First-principles data

Sn₂Zn₂GeO₈ [C2] / MACE-MPA-0+D3(BJ) (machine-learned potential) / conventional cell volume: 311.0 Å³ / number of formula units Z: 2
InAlSb2 [R3m] / DFT (r2SCAN) / conventional cell volume (hexagonal axes): 386.4 Å³ / number of formula units Z: 3
Li2HfF6 [P-31m] / PET-MAD-S 1.6 (machine-learned potential) / conventional cell volume: 97.66 Å³ / number of formula units Z: 1
AlHg₄Tl₂Cl₉ [P1̄] / HSEsol / conventional cell volume (Z = 2): 1035 Å³
stannite copper cadmium tin sulfide [I4̄2m] / vdW-DF-cx / conventional cell volume: 339.4 Å³ / number of atoms in the cell: 16
Cu₂Cs₃I₅ [Pnma] / DFT (PBE) / conventional cell volume (40 atoms): 1832 Å³ / volume per atom: 45.80 Å³
CrTi2O6 [C2/m] / r2SCAN+U / conventional cell volume (18 atoms): 169.4 Å³
VGeSn [Fdd2] / DFT (PBEsol) / conventional cell volume: 405.4 Å³ / number of atoms in the cell: 24
NbSiBi [P4/nmm] / DFT (r2SCAN) / conventional cell volume: 117.4 Å³ / number of atoms in the cell: 6
delafossite ScAgO₂ [R3̄m] / r2SCAN+rVV10 / conventional cell volume (hexagonal axes, 12 atoms): 163.7 Å³
HgCu2SbS4 [Fmm2] / PET-OMat-S (machine-learned potential) / conventional cell volume: 719.6 Å³ / number of formula units Z: 4 / volume per atom: 22.49 Å³
IrYGe [Pnma] / DFT (r2SCAN) / conventional cell volume (12 atoms): 224.0 Å³ / volume per atom: 18.67 Å³
fcc argon / rVV10 / conventional cell volume (4 atoms): 136.6 Å³ / volume per atom: 34.15 Å³
Ta₂Sc₂C₃ [R3̄m] / DFT (r2SCAN) / conventional cell volume (hexagonal axes, 21 atoms): 282.0 Å³ / volume per atom: 13.43 Å³
Tl2PbHgTe4 [C222] / r2SCAN+rVV10 / conventional cell volume: 560.6 Å³ / number of atoms in the cell: 16
ZnMgNa₂ [P6₃/mmc] / PET-MAD-S 1.6 (machine-learned potential) / conventional cell volume (8 atoms): 202.5 Å³
fluorite-type tin dioxide [Fm3̄m] / hybrid DFT (HSE06) / conventional cell volume: 128.6 Å³ / number of formula units Z: 4 / volume per atom: 10.72 Å³
Pd2Au3Cd2Si3 [P2/m] / PET-OMat-S (machine-learned potential) / conventional cell volume: 179.8 Å³ / number of formula units Z: 1 / volume per atom: 17.98 Å³
AlCoMn₂ [F4̄3m] / DFT (PBEsol) (remark: doubtful) / conventional cell volume: 179.9 Å³ / number of atoms in the cell: 16
PtNbSe₂Te₂ [P2/m] / rev-vdW-DF2 / conventional cell volume: 151.4 Å³ / number of formula units Z: 1
AlZn₃AsS₃ [R3m] / DFT (r2SCAN) / conventional cell volume (hexagonal axes, 24 atoms): 490.6 Å³
SnNi [P6₃/mmc] / DFT (PBE) / conventional cell volume: 70.28 Å³ / number of atoms in the cell: 4
Ag₂TeI₆ [P3̄1m] / HSE06+D3 / conventional cell volume (9 atoms): 338.3 Å³
Sn₂RuSc [Pbam] / DFT (r2SCAN) / conventional cell volume: 957.1 Å³ / number of formula units Z: 12 / volume per atom: 19.94 Å³